First-principles data

DFT (r2SCAN) gives Sr2MgIn in P4/mmm an E above hull of 39 meV/atom, a cohesion energy of 2.24 eV atom⁻¹, a total density of states (TDOS) at EF of 0.45 per eV per atom, a bare electronic specific heat coefficient γ of 4.28 mJ/(mol K²) and a ρ of 3.78 g/cm³.
DFT (r2SCAN) gives Mn3RhPt12 in P4/mmm an E above hull of 10 meV/atom, a cohesion energy of 5.59 eV atom⁻¹, a total density of states (TDOS) at EF of 0.84 per eV per atom, a bare electronic specific heat coefficient γ of 31.8 mJ/(mol K²), a ρ of 18.08 g/cm³ and a formation energy E_f calculated with spin–orbit coupling (SOC) of -0.371 eV atom⁻¹.
DFT (r2SCAN) predicts that Mg5Zr3 in Cmmm has an E above hull of 81 meV/atom, a cohesion energy of 3.14 eV atom⁻¹, a total density of states (TDOS) at EF of 0.66 per eV per atom, a bare electronic specific heat coefficient γ of 12.40 mJ/(mol K²) and a ρ of 3.64 g/cm³.
r2SCAN+rVV10 predicts that melt-quenched amorphous zirconium bismuth titanium oxide (Zr0.51Bi0.3Ti0.19O1.85) (remark: a learned potential made the glass) has a vibrational entropy at 300 K of 2.59 k_B per atom and a zero-point energy (ZPE) of 63.6 meV/atom.
DFT (PBEsol) predicts that Sc5InN6 in Pmmm has a lowest q = 0 optical phonon frequency ν_opt (minus sign if imaginary) of 112.9 1/cm, a directionally averaged linear coefficient of thermal expansion (CTE) at 300 K of 8.300 ppm/K, a Grüneisen parameter at 300 K of 1.834, an isobaric heat capacity at 300 K of 235.6 J/(mol K) and a 298.15 K entropy of 206.2 J/(mol K).
PBEsol+DMFT predicts that a (110)-oriented surface of Ti4CoAg in P4/mmm (8.3 Å thick layer) has a Sommerfeld constant of 32.154 mJ/(mol K²).
PBEsol+DMFT gives the (001) surface of Co4AgSe8 in F-43m (5.0 Å film) a Sommerfeld constant of 45.23 mJ/(mol K²).
DFT (r2SCAN) gives YZnGe in P-6m2 an E above hull of 25 meV/atom, a cohesion energy of 3.91 eV atom⁻¹, a total density of states (TDOS) at EF of 0.38 per eV per atom, a bare electronic specific heat coefficient γ of 2.67 mJ/(mol K²) and a ρ of 6.20 g/cm³.
PBEsol+DMFT gives VB3 in R-3m a Sommerfeld constant of 1.456 mJ/(mol K²).
DFT (r2SCAN) gives SrCu2SiP in I4mm an E above hull of 69 meV/atom, a cohesion energy of 4.08 eV atom⁻¹, a total density of states (TDOS) at EF of 0.22 per eV per atom, a bare electronic specific heat coefficient γ of 2.65 mJ/(mol K²) and a ρ of 5.39 g/cm³.
PBEsol+DMFT gives a (11-20)-oriented surface of Nb4ZnSnC2 in P-6m2 (6.3 Å thick layer) a Sommerfeld constant of 22.072 mJ/(mol K²).
r2SCAN+rVV10 gives AgMg2GeTe4 in I-42m an E above hull of 96 meV/atom, a cohesion energy of 3.07 eV atom⁻¹, a total density of states (TDOS) at EF of 0.50 per eV per atom, a bare electronic specific heat coefficient γ of 9.52 mJ/(mol K²), a ρ of 4.68 g/cm³ and a formation energy E_f calculated with spin–orbit coupling (SOC) of -0.450 eV atom⁻¹.
a learned potential, harmonic, at constant volume, without any electrons' part, on a structure that the potential relaxed and DFT didn't gives V5ReN3 in Cm a harmonic heat capacity at 298 K by a learned potential of 170.1 J/(mol K).
DFT (r2SCAN) gives Ca2Pt9Ga6 in P6/mmm an E above hull of 82 meV/atom, a cohesion energy of 5.03 eV atom⁻¹, a total density of states (TDOS) at EF of 0.33 per eV per atom, a bare electronic specific heat coefficient γ of 13.4 mJ/(mol K²), a ρ of 11.77 g/cm³ and a formation energy E_f calculated with spin–orbit coupling (SOC) of -0.743 eV atom⁻¹.
DFT (r2SCAN) predicts that La2YSbO7 in Imma has a constant-volume heat capacity at 50 K of 40 J/(mol K), a constant-volume heat capacity at 100 K of 100 J/(mol K), a constant-volume heat capacity at 200 K of 180 J/(mol K), a constant-volume heat capacity at 298 K of 220 J/(mol K), a constant-volume heat capacity at 600 K of 258 J/(mol K) and a constant-volume heat capacity at 1000 K of 268 J/(mol K).
DFT (PBEsol) predicts that Zr3Au in P4/mmm has a lowest q = 0 optical phonon frequency ν_opt (minus sign if imaginary) of 82.63 1/cm, a directionally averaged linear coefficient of thermal expansion (CTE) at 300 K of 8.824 ppm/K, a Grüneisen parameter at 300 K of 1.622, an isobaric heat capacity at 300 K of 99.72 J/(mol K) and a 298.15 K entropy of 164.56 J/(mol K).
DFT (r2SCAN) predicts that Au6Zn in P4/mmm has an E above hull of 70 meV/atom, a cohesion energy of 3.16 eV atom⁻¹, a total density of states (TDOS) at EF of 0.25 per eV per atom, a bare electronic specific heat coefficient γ of 4.20 mJ/(mol K²), a ρ of 16.1 g/cm³ and a formation energy E_f calculated with spin–orbit coupling (SOC) of -0.020 eV atom⁻¹.
PBEsol+DMFT gives PbRuO3 in Pnma a Sommerfeld constant of 23.480 mJ/(mol K²).
DFT (r2SCAN) gives MgRhAgIn in F-43m an E above hull of 53 meV/atom, a cohesion energy of 3.45 eV atom⁻¹, a total density of states (TDOS) at EF of 0.42 per eV per atom, a bare electronic specific heat coefficient γ of 3.96 mJ/(mol K²) and a ρ of 8.56 g/cm³.
DFT (r2SCAN) gives Ta4MoIr5 in P4/mmm an E above hull of 52 meV/atom, a cohesion energy of 7.88 eV atom⁻¹, a total density of states (TDOS) at EF of 0.70 per eV per atom, a bare electronic specific heat coefficient γ of 16.4 mJ/(mol K²), a ρ of 18.95 g/cm³ and a formation energy E_f calculated with spin–orbit coupling (SOC) of -0.576 eV atom⁻¹.
DFT (PBEsol) predicts that MgCN2 (magnesium carbodiimide) in R-3m has a lowest q = 0 optical phonon frequency ν_opt (minus sign if imaginary) of 256.4 1/cm, a directionally averaged linear coefficient of thermal expansion (CTE) at 300 K of 10.70 ppm/K, an in-plane (⊥ c) coefficient of linear thermal expansion at 300 K of 14.60 ppm/K, a linear thermal expansivity along c at 300 K of 2.905 ppm/K, a Grüneisen parameter at 300 K of 1.214 and an isobaric heat capacity at 300 K of 65.60 J/(mol K).
DFT (r2SCAN) predicts that perovskite rubidium copper trifluoride (RbCuF3) in I4/mcm has a constant-volume heat capacity at 50 K of 30.5 J/(mol K), a constant-volume heat capacity at 100 K of 67.0 J/(mol K), a constant-volume heat capacity at 200 K of 99.5 J/(mol K), a constant-volume heat capacity at 298 K of 111.5 J/(mol K), a constant-volume heat capacity at 600 K of 121.0 J/(mol K) and a constant-volume heat capacity at 1000 K of 123.5 J/(mol K).
DFT (r2SCAN) predicts that Rb3CaNp2O9 in P-3m1 has an E above hull of 50 meV/atom, a cohesion energy of 5.31 eV atom⁻¹, a total density of states (TDOS) at EF of 0.74 per eV per atom, a bare electronic specific heat coefficient γ of 26.4 mJ/(mol K²), a ρ of 6.31 g/cm³ and a formation energy E_f calculated with spin–orbit coupling (SOC) of -2.780 eV atom⁻¹.
DFT (r2SCAN) predicts that Nb3Rh in Fm-3m has an E above hull of 81 meV/atom, a cohesion energy of 6.42 eV atom⁻¹, a total density of states (TDOS) at EF of 0.59 per eV per atom, a bare electronic specific heat coefficient γ of 5.60 mJ/(mol K²) and a ρ of 9.48 g/cm³.